## MgB12C2 [Imma]
r²SCAN results
magnetic moment per formula unit: 0.00 μB

## NpBa₂K₂O₆ [#12]
r²SCAN results
net magnetic moment: 1.00 μB per formula unit

## MnFe2Pt8 [C2/m]
r²SCAN results
remark: another spin order may be lower
magnetic moment per formula unit: 13.36 μB

## Ba2Ta2O7 [I4/mmm]
r2SCAN+rVV10 results
magnetic moment per formula unit: 0.00 μB

## FeSeO4 [Pnma]
r2SCAN+U results
magnetic moment per formula unit: 0.00 μB

## FeLiAs [#129]
GGA-PBEsol results
net magnetic moment: 0.35 μB per formula unit

## AuPd₂AgF₈ [#2]
r2SCAN+rVV10 results
magnetic moment: 0.00 μB/formula unit

## MnBr2 [P42/nmc]
r2SCAN+U+rVV10 results
net moment: 0.00 μB/formula unit